Zr$_{3}$Cu$_{6}$Ga$_{5}$ (Immm) by r2SCAN => volume 15.0 Å³/atom
Mn$_{2}$VO$_{5}$ (C2/c) by r2SCAN+U => volume 12.3 Å³/atom
TiV2O6 (P42/mnm) by r2SCAN+U => volume 10.0 Å³/atom
Be15Se17 (Cmm2) by r2SCAN+rVV10 => volume 17.8 Å³/atom